Crystal	Space group	Method	Result
hexagonal SrB₂	P6/mmm	r2SCAN+D3(BJ)-ATM	density of states N(E) averaged over approximately EF ± 0.2 eV 0.447 states/eV per atom; mean Fermi velocity ⟨vF⟩ 4.250 10⁵ m/s
tetragonal YC₂	I4/mmm	PBE	density of states N(E) averaged over approximately EF ± 0.2 eV 0.263 states/eV per atom; mean Fermi velocity ⟨vF⟩ 9.193 10⁵ m/s
TiMo	Pm-3m	r2SCAN	density of states N(E) averaged over approximately EF ± 0.2 eV 1.711 states/eV per atom; mean Fermi velocity ⟨vF⟩ 4.345 10⁵ m/s
rock-salt LaSe	-	PBEsol	density of states N(E) averaged over approximately EF ± 0.2 eV 0.607 states/eV per atom; mean Fermi velocity ⟨vF⟩ 6.720 10⁵ m/s; directionally averaged bare plasma frequency 5.501 eV; direction-averaged ρλ 11.73 10⁻¹⁶ Ω m²